Within r²SCAN+U, BaNiMo2O8 (space group R-3, no. 148) (at 300 K) is found to have a third- to second-order force ratio F3/F2 in percent at classical thermal displacements of 15, a 100 × τ_4ph⁻¹/τ_total⁻¹ for heat-carrying modes of 13 and a coherences' conductivity κC as a percentage of total lattice thermal conductivity of 18.
Within HSE06 hybrid DFT, strontium selenite (space group Pnma, no. 62) is found to have a calculated E_gap of 5.3 eV.
InGaAsSb (space group Pmmn) was studied in HSEsol, where its calculated E_gap equals 0.0 eV.
rubidium tetrachlorogallate (space group Pnma, no. 62) was studied in r²SCAN+rVV10, where its b-axis electron effective mass equals 0.46 m₀, its electron effective mass me* along the c direction equals 0.61 m₀ and its electron effective mass along a equals 0.84 m₀.
TmFe6Sn6 (space group P6/mmm, no. 191) was studied in r2SCAN meta-GGA, where its average QTAIM atomic volume of Tm equals 15.7 Å^3, its average QTAIM atomic volume of Fe equals 13.6 Å^3 and its average QTAIM atomic volume of Sn equals 21.5 Å^3.
Sb3AsSe6 (space group P2_1/m, no. 11) was studied in HSE06 hybrid DFT, where its calculated E_gap equals 0.4 eV.
Within r²SCAN+rVV10, PuBr2Cl4 (space group C2/m, no. 12) is found to have an E_above_hull of 74 meV/atom, a cohesive energy (E_coh) of 3.16 eV/atom, a mass density of 4.23 g/cm^3 and a formation energy per atom including spin-orbit coupling of -1.451 eV/atom.
LiMg2In3 (space group Cmmm) was studied in r2SCAN meta-GGA, where its 5s-projected local density of states at the Fermi level per eV per indium atom equals 0.099 and its 5p-projected local density of states at the Fermi level per eV per indium atom equals 0.43.
Within r²SCAN+rVV10, the (110) surface of Co2PtNi2Al5 (space group P4/mmm) (4.0 Å film) is found to have a calculated E_gap of 0.0 eV.
Within r2SCAN meta-GGA, Rh2TiAl (space group I4/mmm, no. 139) is found to have an average interband ε₂ between 800 and 2500 nm of 16.
Mg2Cu on α-Ga2O3(0001) was studied in r2SCAN meta-GGA, where its interfacial energy γ equals -5.23 J m-2.
Within r2SCAN meta-GGA, HfTi2C2 (space group C2/c) is found to have a bulk modulus K of 182 GPa.
Substitutional zirconium on the uranium site in UWB4 (space group Cmmm, no. 65) (1 in 4) was studied in SevenNet-l3i5 (machine-learned potential), where its energy of substitution equals -0.5 eV.
Within HSE06 hybrid DFT, Pd4Au3Ga (space group I4/mmm, no. 139) is found to have a calculated E_gap of 0.0 eV.
Within DD-RSH-CAM, an oxygen-on-fluorine antisite defect in yttrium oxyfluoride (space group Pnma, no. 62) is found to have an ε(0/1-) − Ev of 3.04 eV and an Ec − ε(0/1-) of 5.47 eV.
La2Pd4Zn3Ge (space group P-4m2, no. 115) was studied in r2SCAN meta-GGA, where its free-carrier plasma energy without interband screening equals 3.82 eV, its minimum principal-axis bare plasma energy ħω_p,min equals 2.75 eV, its lowest plasmon energy equals 11.49 eV, its −ε1/ε2 at 633 nm equals 0.44, its total solar absorptance of an opaque surface equals 38 % and its daylight transmittance of a 10 nm film equals 33 %.